Simulation summary

| formula | symmetry | theory | result |
|---|---|---|---|
| ZnTi3Zr | Cmcm | r2SCAN | Zr 4d contribution to N(EF) in states per eV per Zr atom 0.71; Ti 3d contribution to N(EF) in states per eV per Ti atom 0.98; Zn 3d contribution to N(EF) in states per eV per Zn atom 0.017 |
| CoRuSi | Pnma | r2SCAN | Co 3d contribution to N(EF) in states per eV per Co atom 0.61; Ru 4d contribution to N(EF) in states per eV per Ru atom 0.52; Si 3p contribution to N(EF) in states per eV per Si atom 0.099 |
| InPd3Zr2 | P-3m1 | r2SCAN | Zr 4d contribution to N(EF) in states per eV per Zr atom 1.04; Pd 4d contribution to N(EF) in states per eV per Pd atom 0.25; In 5s contribution to N(EF) in states per eV per In atom 0.033; In 5p contribution to N(EF) in states per eV per In atom 0.46 |
| Zn5Pt3Ba2 | Ibam | r2SCAN | Ba 5d contribution to N(EF) in states per eV per Ba atom 0.47; Pt 5d contribution to N(EF) in states per eV per Pt atom 0.18; Zn 3d contribution to N(EF) in states per eV per Zn atom 0.007 |
| Li2Ca7TlN2 | Cmmm | r2SCAN | Ca 3d contribution to N(EF) in states per eV per Ca atom 0.39; Tl 6s contribution to N(EF) in states per eV per Tl atom 0.017; Tl 6p contribution to N(EF) in states per eV per Tl atom 1.15; N 2p contribution to N(EF) in states per eV per N atom 0.072 |
| GaRh6Ti5 | Immm | r2SCAN | Ti 3d contribution to N(EF) in states per eV per Ti atom 0.94; Rh 4d contribution to N(EF) in states per eV per Rh atom 0.29; Ga 4s contribution to N(EF) in states per eV per Ga atom 0.064; Ga 4p contribution to N(EF) in states per eV per Ga atom 0.41 |
| Ga9In2Ag | P4/mmm | r2SCAN | Ag 4d contribution to N(EF) in states per eV per Ag atom 0.079; In 5s contribution to N(EF) in states per eV per In atom 0.11; In 5p contribution to N(EF) in states per eV per In atom 0.32; Ga 4s contribution to N(EF) in states per eV per Ga atom 0.10; Ga 4p contribution to N(EF) in states per eV per Ga atom 0.29 |
| Sn4Ag4Sr3 | Immm | r2SCAN | Sr 4d contribution to N(EF) in states per eV per Sr atom 0.52; Ag 4d contribution to N(EF) in states per eV per Ag atom 0.095; Sn 5s contribution to N(EF) in states per eV per Sn atom 0.022; Sn 5p contribution to N(EF) in states per eV per Sn atom 0.88 |
| Al2Pt9Sb | P4/mmm | r2SCAN | Pt 5d contribution to N(EF) in states per eV per Pt atom 0.57; Al 3p contribution to N(EF) in states per eV per Al atom 0.025; Sb 5s contribution to N(EF) in states per eV per Sb atom 0.002; Sb 5p contribution to N(EF) in states per eV per Sb atom 0.082 |
| Sn2Cu5S7 | Cc | r2SCAN | Cu 3d contribution to N(EF) in states per eV per Cu atom 0.51; Sn 5s contribution to N(EF) in states per eV per Sn atom 0.007; Sn 5p contribution to N(EF) in states per eV per Sn atom 0.042; S 3p contribution to N(EF) in states per eV per S atom 0.36 |
| CeHg2In3Cl6 | C2/m | r²SCAN+U | Ce 5d contribution to N(EF) in states per eV per Ce atom 0.00; Ce 4f contribution to N(EF) in states per eV per Ce atom 0.00; Hg 5d contribution to N(EF) in states per eV per Hg atom 0.00; In 5s contribution to N(EF) in states per eV per In atom 0.005; In 5p contribution to N(EF) in states per eV per In atom 0.014; Cl 3p contribution to N(EF) in states per eV per Cl atom 0.001 |
| Sn2GaBa | P21/m | r2SCAN | Ba 5d contribution to N(EF) in states per eV per Ba atom 0.19; Ga 4s contribution to N(EF) in states per eV per Ga atom 0.055; Ga 4p contribution to N(EF) in states per eV per Ga atom 0.20; Sn 5s contribution to N(EF) in states per eV per Sn atom 0.045; Sn 5p contribution to N(EF) in states per eV per Sn atom 0.20 |
| InHf4Ge7 | I-4m2 | r2SCAN | Hf 5d contribution to N(EF) in states per eV per Hf atom 0.38; In 5s contribution to N(EF) in states per eV per In atom 0.011; In 5p contribution to N(EF) in states per eV per In atom 0.12; Ge 4s contribution to N(EF) in states per eV per Ge atom 0.026; Ge 4p contribution to N(EF) in states per eV per Ge atom 0.13 |
| Pt2Pd4Ni | Cmmm | r2SCAN | Ni 3d contribution to N(EF) in states per eV per Ni atom 1.01; Pd 4d contribution to N(EF) in states per eV per Pd atom 0.85; Pt 5d contribution to N(EF) in states per eV per Pt atom 1.33 |
| La2MgIn8 | P4/mmm | r2SCAN | La 5d contribution to N(EF) in states per eV per La atom 0.52; La 4f contribution to N(EF) in states per eV per La atom 0.12; In 5s contribution to N(EF) in states per eV per In atom 0.081; In 5p contribution to N(EF) in states per eV per In atom 0.31 |
| MgScLaGe2 | I-4m2 | r2SCAN | La 5d contribution to N(EF) in states per eV per La atom 0.48; La 4f contribution to N(EF) in states per eV per La atom 0.051; Sc 3d contribution to N(EF) in states per eV per Sc atom 0.49; Ge 4s contribution to N(EF) in states per eV per Ge atom 0.011; Ge 4p contribution to N(EF) in states per eV per Ge atom 0.12 |